{"compound": "CaO9Sr2Ta3", "space_group": "No. 123", "method": "PBEsol", "unit cell volume [Å³]": 193.1, "number of formula units Z": 1, "volume per atom [Å³]": 12.87}
{"compound": "C2SiTi", "space_group": "No. 115", "method": "PBEsol", "cell volume V (8 atoms) [Å³]": 92.78, "volume per atom [Å³]": 11.60}
{"compound": "In2MgO6Sn", "space_group": "No. 146", "method": "r2SCAN", "unit cell volume (hexagonal axes, 30 atoms) [Å³]": 358.2, "volume per atom [Å³]": 11.94}
{"compound": "HfIrPt2", "space_group": "No. 123", "method": "r2SCAN", "volume of the unit cell [Å³]": 63.08, "number of atoms in the cell": 4, "volume per atom [Å³]": 15.77}
{"compound": "TaVO5", "space_group": "Cc", "method": "r2SCAN+U+rVV10", "cell volume V (28 atoms) [Å³]": 308.8}
{"compound": "IrMg", "space_group": "No. 221", "method": "r2SCAN", "volume of the conventional unit cell [Å³]": 29.50, "number of atoms in the cell": 2}
{"compound": "Al2HfTi2Zn2", "space_group": "No. 12", "method": "SevenNet-0 (machine-learned potential)", "unit cell volume [Å³]": 459.4, "number of atoms in the cell": 28}
{"compound": "GeSi7", "space_group": "No. 186", "method": "r2SCAN+rVV10", "volume of the conventional unit cell [Å³]": 324.8, "number of formula units Z": 2}
{"compound": "GeO8SiSn2", "space_group": "No. 44", "method": "PBE", "unit cell volume [Å³]": 258.6, "number of formula units Z": 2, "volume per atom [Å³]": 10.77}
{"compound": "niggliite (PtSn)", "method": "PET-OMat-S (machine-learned potential)", "unit cell volume [Å³]": 83.20, "number of formula units Z": 2}
{"compound": "rock-salt SrO", "space_group": "Fm-3m", "method": "r2SCAN+D3(BJ)", "unit cell volume [Å³]": 136.5, "number of atoms in the cell": 8}
{"compound": "HfMoNiSi2", "space_group": "I-4m2", "method": "vdW-DF-C09", "unit cell volume [Å³]": 149.9, "number of atoms in the cell": 10, "volume per atom [Å³]": 14.99}
{"compound": "wurtzite BeO", "space_group": "P63mc", "method": "PBE", "volume of the conventional unit cell (Z = 2) [Å³]": 28.04, "volume per atom [Å³]": 7.010}
{"compound": "Si2TaTi", "space_group": "No. 65", "method": "PET-OMAD-S (machine-learned potential)", "unit-cell volume (8 atoms) [Å³]": 119.8, "volume per atom [Å³]": 14.98}
{"compound": "Er(OH)Se", "space_group": "P21/c", "method": "r2SCAN+rVV10", "volume of the conventional unit cell [Å³]": 245.8, "number of formula units Z": 4}
{"compound": "BiLiS2", "space_group": "No. 227", "method": "r2SCAN", "volume of the conventional unit cell [Å³]": 1383, "number of formula units Z": 16}
{"compound": "Ir2LaZr2", "space_group": "No. 139", "method": "PET-MAD-S 1.6 (machine-learned potential)", "unit cell volume [Å³]": 227.9, "number of atoms in the cell": 10, "volume per atom [Å³]": 22.79}
{"compound": "OSeSr2", "space_group": "No. 63", "method": "PBEsol", "cell volume (Z = 4) [Å³]": 397.3}
{"compound": "CuRhSr2", "space_group": "No. 38", "method": "r2SCAN", "volume of the conventional unit cell (8 atoms) [Å³]": 214.4, "volume per atom [Å³]": 26.80}
{"compound": "B20 manganese monosilicide", "space_group": "No. 198", "method": "SevenNet-l3i5 (machine-learned potential)", "unit cell volume [Å³]": 92.28, "number of atoms in the cell": 8}
{"compound": "B6Nb2V", "space_group": "No. 166", "method": "r2SCAN", "conventional cell volume (hexagonal axes, 27 atoms) [Å³]": 239.8}
{"compound": "CoIr3Pt4Si4", "space_group": "No. 121", "method": "SOGGA11", "unit cell volume (24 atoms) [Å³]": 349.3, "volume per atom [Å³]": 14.56}
{"compound": "Au2MgSe4", "space_group": "No. 88", "method": "MACE-MPA-0 (machine-learned potential)", "conventional cell volume (Z = 4) [Å³]": 648.5}
{"compound": "MnGeN2", "space_group": "P63/mmc", "method": "PBEsol", "unit cell volume (8 atoms) [Å³]": 83.20}
{"compound": "Bi3Tl3Se2STe3", "space_group": "Cm", "method": "LDA", "volume of the conventional unit cell [Å³]": 716.6, "number of formula units Z": 2}
{"compound": "BaMg", "space_group": "No. 123", "method": "r2SCAN", "unit cell volume [Å³]": 83.92, "number of atoms in the cell": 2}
{"compound": "Al6Co", "space_group": "No. 63", "method": "r2SCAN", "cell volume (Z = 4) [Å³]": 410.2}
{"compound": "AsIn4P3", "space_group": "No. 38", "method": "r2SCAN+rVV10", "unit cell volume [Å³]": 417.9, "number of formula units Z": 2}
{"compound": "F3ITh", "space_group": "No. 62", "method": "r2SCAN+rVV10", "volume of the unit cell [Å³]": 371.2, "number of atoms in the cell": 20, "volume per atom [Å³]": 18.56}
{"compound": "4H hexagonal silver", "method": "MACE-MPA-0 (machine-learned potential)", "volume of the conventional unit cell [Å³]": 72.10, "number of atoms in the cell": 4}
{"compound": "Cl2CsCu", "space_group": "No. 166", "method": "r2SCAN+rVV10", "unit-cell volume (hexagonal axes) [Å³]": 369.2, "number of atoms in the cell": 12, "volume per atom [Å³]": 30.77}
{"compound": "scandium(III) selenide", "space_group": "No. 148", "method": "r2SCAN-L", "unit cell volume (hexagonal axes) [Å³]": 735.5, "number of formula units Z": 6}